[MACE-MPA-0 (machine-learned potential)] BaLi2Al [Cmcm]: enthalpy of formation = -0.05 eV per atom
[r2SCAN+U] Lu2Cu6In3GaO12 [P-31m]: enthalpy of formation = -1.84 eV per atom
[r²SCAN] orthorhombic Ga2Fe5B2 [#64]: enthalpy of formation = -0.12 eV per atom
[r2SCAN+rVV10] rhombohedral Sm3CeRb3Se8 [#166]: enthalpy of formation = -1.98 eV per atom
[r2SCAN+U] Cu2CoSeO6 [P-1]: enthalpy of formation = -0.81 eV per atom
[r²SCAN] pseudowollastonite-type strontium germanate: enthalpy of formation = -2.52 eV per atom
[r²SCAN] hexagonal Zn3Mn [#194]: enthalpy of formation = -0.10 eV per atom
[r²SCAN] monoclinic Sc4S2TeSeH4 [#12]: enthalpy of formation = -1.35 eV per atom
[r²SCAN] rhombohedral GaZr2N [#160]: enthalpy of formation = -1.25 eV per atom
[r²SCAN] ZrTi3As4 [P3m1]: enthalpy of formation = -1.12 eV per atom
[HSE06] Ba3Fe2PbS9 [P-3m1]: enthalpy of formation = -0.95 eV per atom
[WC] tetragonal Pd3WTi4 [#123] (remark: doubtful: it includes the strain energy of another functional's geometry): enthalpy of formation = -0.43 eV per atom
[PET-OMat-S+D3(BJ) (machine-learned potential)] monoclinic CuAuK2S2 [#12]: enthalpy of formation = -0.75 eV per atom
[r²SCAN] tetragonal Pt12Mn3Si [#123]: enthalpy of formation = -0.47 eV per atom
[HSE06] Ag3SbS4 [Pmn21]: enthalpy of formation = -0.20 eV per atom
[r²SCAN] cubic Zn4MgY [#216]: enthalpy of formation = -0.26 eV per atom